Task: estimate the r²SCAN result for tetragonal Sc2HfAlC (P4/mmm).
Answer: shortest Sc–C distance 2.23 Å, shortest Hf–C distance 2.24 Å and shortest Hf–Al distance 3.16 Å

Task: estimate the r²SCAN result for orthorhombic Dy6Ni2Sn (Immm).
Answer: real relative permittivity (n² − k²) at 633 nm -2.2 and absorptive part ε2 of the complex permittivity for 633 nm light 18

Q: What does r²SCAN give for an amorphous Zr0.6La0.4O1.1N0.47/GaN gate stack (remark: a learned potential made the glass)?
A: The dielectric layer mass density is 5.594 g/cm3 and the electronic dielectric constant of the gate insulator is 5.084.

Task: estimate the PBEsol result for monoclinic V2MnPd8 (C2/m) (remark: doubtful).
Answer: density of states N(E) averaged over approximately EF ± 0.4 eV 0.894 states/eV per atom, spin polarisation near the Fermi level -16.44 %, VRH shear modulus G 74.91 GPa, Hill-averaged Young's modulus 199.0 GPa, largest on-site spin moment 3.826 μ_B and Poisson's ratio (Hill) 0.328

Task: estimate the PBEsol result for orthorhombic Ni2CuAl3 (Cmmm).
Answer: density of states N(E) averaged over approximately EF ± 0.2 eV 0.272 states/eV per atom

Q: What does r²SCAN give for monoclinic Rb4K2Hg2O (C2/m)?
A: The net magnetization is 0.012 T.

Task: estimate the HSE06 result for the V_O–Al_Si center in alpha-quartz silicon dioxide (P3221).
Answer: metastable (+/0) charge transition level above the VBM 4.20 eV, metastable (+/0) charge transition level below the CBM 3.59 eV, metastable (0/-) charge transition level above the VBM 3.57 eV and metastable (0/-) charge transition level below the CBM 4.21 eV

Task: estimate the HSE06 result for monoclinic H2ICl2 (C2/c).
Answer: computed VBM–CBM gap 0.00 eV

Task: estimate the r2SCAN+U result for 8H-barium manganese trioxide (P63/mmc) (at 300 K).
Answer: median phonon mean free path for heat conduction 17 nm, median velocity of the phonons responsible for heat conduction 2.7 km s⁻¹ and median phonon lifetime (heat-carrying modes) 7.2 ps

Q: What does r2SCAN+rVV10 give for tetragonal Sn3Ge(111) (P-4m2)?
A: The surface formation energy is 0.82 J/m^2.

Task: estimate the HSE06 result for orthorhombic Ti4Ta4SiGe3 (Amm2).
Answer: formation energy -0.55 eV/atom

Q: What does r2SCAN+U give for Na2FeSc3O7 (P63/mmc)?
A: The net magnetic moment μ is 0.00 Bohr magnetons per atom.

Q: What does r2SCAN+U+rVV10 give for triclinic MnAu2F8 (P-1)?
A: The net magnetic moment μ is 0.00 Bohr magnetons per atom.

Task: estimate the HSE06 + SOC result for mobile holes (h⁺) in orthorhombic SrCaZnSb2 (Cmc21).
Answer: maximum power factor per unit relaxation time (PF/τ) at 300 K 2.8 ×10¹⁰ W/(m K² s), maximum power factor per unit relaxation time (PF/τ) at 600 K 9.1 ×10¹⁰ W/(m K² s) and maximum power factor per unit relaxation time (PF/τ) at 900 K 17 ×10¹⁰ W/(m K² s)

Q: What does r²SCAN give for orthorhombic CuAuZn5 (Imma)?
A: The partial DOS of Cu 3d states at EF per eV and Cu atom is 0.052, the partial DOS of Au 5d states at EF per eV and Au atom is 0.042 and the partial DOS of Zn 3d states at EF per eV and Zn atom is 0.005.

Task: estimate the r2SCAN + SOC result for monoclinic Ti2Ir2BiSb (Pm).
Answer: magnitude of the valence-band spin splitting 0.00 meV and spin-splitting energy ΔE (CB) 0.00 meV

Q: What does r²SCAN give for the (11-1) surface of Cu2Al2Te3S (C2)?
A: The surface formation energy is 0.41 J/m^2.

Q: What does r²SCAN give for monoclinic Pd5P (C2/m)?
A: The interband imaginary permittivity ε″ at 3 eV is 10 and the interband imaginary permittivity ε″ at 5 eV is 6.4.

Q: What does PET-OMat-S (machine-learned potential) give for Ta4Cr3 (P6/mmm) (+3.6% uniaxial strain along [0001])?
A: The min. optical phonon freq. at Γ (imag. as negative) is 81.03 1/cm.

Task: estimate the r²SCAN result for Y12Ni6Te (Im-3).
Answer: mass per unit volume 5.50 g/cm3

Task: estimate the r²SCAN result for rhombohedral Rb3CeAc3O8 (R-3m).
Answer: average QTAIM atomic volume of Rb 27.0 Å3, average QTAIM atomic volume of Ce 16.5 Å3, average QTAIM atomic volume of Ac 23.6 Å3 and average QTAIM atomic volume of O 18.4 Å3

Q: What does r²SCAN give for the (110) surface of pinchite (Hg5O4Cl2) (terminated by Cl over half a layer of Hg, 2 O, Hg and Hg3O2, from the bulk band edges)?
A: The valence band maximum below the vacuum level is 7.34 eV.

Q: What does r²SCAN give for monoclinic Rh2PtZn (Cm)?
A: The average net Bader charge per Rh atom is -0.06 e, the average net Bader charge per Pt atom is -0.44 e and the average net Bader charge per Zn atom is 0.57 e.

Task: estimate the r2SCAN + SOC result for mobile holes (h⁺) in tetragonal Ag2HgSiSe4 (I-42m) (remark: The undoped crystal's own electrons and holes change the coefficient by 10 μV/K or more up to 10¹⁹ per cm³ at 600 K and up to 10²⁰ at 900 K, and the second set's often at heavier doping and lower temperature too. Those values, of which some even have their sign reversed, hang on the gap, and on giving electrons and holes the same relaxation time. r2SCAN usually makes a gap too narrow. HSE06 gives these bands a gap of 0.94 eV).
Answer: thermopower S with 1e+18 carriers/cm³ at 300 K 583 μV/K, thermopower S with 1e+19 carriers/cm³ at 300 K 386 μV/K, thermopower S with 1e+20 carriers/cm³ at 300 K 193 μV/K and thermopower S with 1e+21 carriers/cm³ at 300 K 64 μV/K

Task: estimate the r2SCAN+rVV10 with HSE06 band edges result for a film of ZrAl3(001) on AlGaAs2(001) [zincblende (100)] (remark: this method failed a lab check: a barrier's change between two metals on one substrate).
Answer: electron barrier height 1.32 eV and hole barrier height 0.43 eV

Task: estimate the r²SCAN result for orthorhombic SrPt5Ga3 (Cmcm).
Answer: partial DOS of Sr 4d states at EF per eV and Sr atom 0.25, partial DOS of Pt 5d states at EF per eV and Pt atom 0.27, partial DOS of Ga 4s states at EF per eV and Ga atom 0.058 and partial DOS of Ga 4p states at EF per eV and Ga atom 0.31

Task: estimate the r²SCAN result for recoil-free γ-ray resonance absorption by ruthenium-99 in tetragonal Hf5Ru4In (P4/mmm).
Answer: site-averaged isomer shift δIS (rel. to Ru metal) -0.05 mm/s

Q: What does LDA give for BaRh2Si2 (I4/mmm) (compare: structure)?
A: The volume in the local-density approximation is 19.22 Å³ per atom and the LDA-calculated formation enthalpy ΔHf at 0 K is -0.908 eV/atom.

Task: estimate the r2SCAN+rVV10 result for C2H4N6O (Pnn2).
Answer: average QTAIM atomic volume of C 5.8 Å3, average QTAIM atomic volume of H 3.4 Å3, average QTAIM atomic volume of O 17.9 Å3 and average QTAIM atomic volume of N 13.2 Å3

Q: What does r²SCAN give for orthorhombic Mn5Fe5Si2C2 (Cmcm)?
A: The principal component of the electric field gradient at the silicon site is 2.50 ×10²¹ V/m², the (Vxx − Vyy)/Vzz at the Si site is 0.61, the principal component of the electric field gradient at the carbon site is 0.53 ×10²¹ V/m² and the (Vxx − Vyy)/Vzz at the C site is 0.82.

Task: estimate the r2SCAN+U result for monoclinic Bi2Cu3O8 (P21/c).
Answer: number of 6s electrons per bismuth atom in filled states 1.6, centroid of the occupied Bi 6s PDOS (EF = 0) -8.72 eV, number of 6p electrons per bismuth atom in filled states 1.2, centroid of the occupied Bi 6p PDOS (EF = 0) -4.40 eV, number of 3d electrons per copper atom in filled states 9.1 and centroid of the occupied Cu 3d PDOS (EF = 0) -4.36 eV

Q: What does r²SCAN give for monoclinic Sr3Mg2Zn4 (C2/m)?
A: The unscreened Drude plasma energy is 3.48 eV, the smallest principal Drude plasma energy ħω_p is 2.52 eV, the first (lowest) plasmon energy is 10.42 eV, the localised surface plasmon Q factor (−ε1/ε2) for 633 nm light is 0.92, the solar absorptance of an opaque sample is 28 % and the fraction of daylight transmitted by a 10-nm-thick film is 37 %.